Calculated properties

Task: estimate the r2SCAN result for Al3In2AsP4 (R3m).
Answer: density 3.679 g cm⁻³, mean nearest-neighbor separation 2.424 Å, lattice parameter along the a axis 4.014 Å, cell length c 49.43 Å and mean P-site bond distance (CN = 4) 2.451 Å

Task: estimate the r²SCAN+U+rVV10 result for FeBrCl2 (C2/c).
Answer: density 3.23 g cm⁻³ and energy relative to the most stable decomposition products 69 meV/atom

Q: What does r2SCAN give for In2AsTe (P4/mmm)?
A: The density is 6.78 g cm⁻³, the energy relative to the most stable decomposition products is 202 meV/atom, the crystal binding energy relative to isolated atoms is 2.72 eV/atom and the N(E_F) is 0.22 per eV per atom.

Task: estimate the r2SCAN result for ZrGe3 (I4/mmm).
Answer: density 6.62 g cm⁻³, energy relative to the most stable decomposition products 265 meV/atom, crystal binding energy relative to isolated atoms 4.54 eV/atom and N(E_F) 0.40 per eV per atom

Task: estimate the r2SCAN result for ecandrewsite (TiZnO3).
Answer: density 5.20 g cm⁻³, energy relative to the most stable decomposition products 9 meV/atom and crystal binding energy relative to isolated atoms 5.59 eV/atom
When TiZnO3 (R-3) is measured, the density is 5.16 g/cm³.

Task: estimate the r2SCAN result for Fe8ScLuB2 (P6/mmm).
Answer: density 7.60 g cm⁻³, energy relative to the most stable decomposition products 64 meV/atom, crystal binding energy relative to isolated atoms 5.03 eV/atom and N(E_F) 0.36 per eV per atom

Task: estimate the r²SCAN+D4 result for NiAs-type TiSe.
Answer: density 5.91 g cm⁻³, energy relative to the most stable decomposition products 40 meV/atom and N(E_F) 0.54 per eV per atom

Task: estimate the r2SCAN result for Nb4NiRh4 (I4/mmm) (remark: elastically unstable).
Answer: density 10.2 g cm⁻³

Task: estimate the r2SCAN result for Zr2Si (I4/mcm).
Answer: density 6.01 g cm⁻³, energy relative to the most stable decomposition products -46 meV/atom, crystal binding energy relative to isolated atoms 6.18 eV/atom and N(E_F) 0.44 per eV per atom
Experiment gives Zr2Si (I4/mcm) a density of 6 g/cm³ (C16).

Q: What does r2SCAN give for Hf2ScN2 (Immm)?
A: The density is 10.17 g cm⁻³, the energy relative to the most stable decomposition products is 128 meV/atom, the crystal binding energy relative to isolated atoms is 6.86 eV/atom and the N(E_F) is 0.46 per eV per atom.

Q: What does r²SCAN+rVV10 give for amorphous Ge13Se56S31 (remark: a learned potential made the glass)?
A: The density is 3.56 g cm⁻³.

Q: What does HSE06 give for Er2C2Te (C2/c)?
A: The density is 8.36 g cm⁻³ and the energy relative to the most stable decomposition products is 16 meV/atom.